Compound; Symmetry; Theory; Result
SrAg2SnS4; I222; r²SCAN; cell volume V (16 atoms) 384.7 Å³
RbScW2O8; P-3m1; r²SCAN; cell volume V (12 atoms) 222.1 Å³
orthorhombic SnTi2SiO8; Pmmm, no. 47; GGA-PBEsol; "cell volume V 123.3 Å³; number of formula units Z 1; volume per atom 10.28 Å³"
orthorhombic InScMgSe4; Imma, no. 74; r2SCAN+rVV10; cell volume V (28 atoms) 706.7 Å³
orthorhombic Pt3Ti3GeSi2; Imm2, no. 44; r²SCAN; "cell volume V 307.1 Å³; number of atoms in the cell 18"
K5Ti4O6F9; P-3m1; HSE06; "cell volume V 320.4 Å³; number of atoms in the cell 24; volume per atom 13.35 Å³"
ScCu14Al; Pmm2; r²SCAN; "cell volume V 195.4 Å³; number of atoms in the cell 16"
orthorhombic POCl3; Cmc2_1, no. 36; rev-vdW-DF2; "cell volume V 532.2 Å³; number of formula units Z 4"
rhombohedral AlInNSb; R3m, no. 160; GGA-PBE; "cell volume V (hexagonal axes) 272.1 Å³; number of formula units Z 3; volume per atom 22.68 Å³"
tetragonal SnZn2SiN4; I-4, no. 82; PET-OMAD-S (machine-learned potential); cell volume V (16 atoms) 187.9 Å³
Ag5ZnP; P4/mmm; GGA-PBEsol; cell volume V (7 atoms) 117.7 Å³
hexagonal Fe4ScB; P6/mmm, no. 191; r²SCAN; cell volume V (12 atoms) 148.2 Å³
monoclinic Li3PSeS3; Cm, no. 8; SevenNet-0+D3(BJ) (machine-learned potential); "cell volume V (16 atoms) 308.1 Å³; volume per atom 19.26 Å³"
rock-salt lead telluride; -; vdW-DF2; "cell volume V 313.6 Å³; number of formula units Z 4"
rhombohedral MgSi2; R-3m, no. 166; GGA-PBE; cell volume V (hexagonal axes, 9 atoms) 178.8 Å³
tetragonal ZrCo2Si2; I4/mmm, no. 139; GGA-PBEsol; cell volume V (10 atoms) 131.5 Å³
monoclinic iron vanadate (FeVO4); Cc, no. 9; r2SCAN+U; cell volume V (Z = 4) 250.8 Å³
orthorhombic Cd3Pb3STe5; Pmmm, no. 47; MACE-MPA-0 (machine-learned potential); cell volume V (12 atoms) 375.4 Å³
tetragonal CoCrO5P; P4_122, no. 91; r2SCAN+U; "cell volume V 348.2 Å³; number of atoms in the cell 32"
monoclinic Fe2LiKI8; C2/m, no. 12; r2SCAN+U+rVV10; "cell volume V 962.6 Å³; number of formula units Z 2"
Sc2RuCu; Fm-3m; GGA-PBEsol; "cell volume V 258.1 Å³; number of atoms in the cell 16; volume per atom 16.13 Å³"
orthorhombic Zr3Mg; Fmmm, no. 69; r²SCAN; "cell volume V 359.9 Å³; number of formula units Z 4"
rhombohedral Mn2Cd3O5; R-3m, no. 166; r2SCAN+U; "cell volume V (hexagonal axes) 366.9 Å³; number of formula units Z 3; volume per atom 12.23 Å³"
AuCdSn2; P-3m1; GGA-PBE; "cell volume V 104.5 Å³; number of formula units Z 1"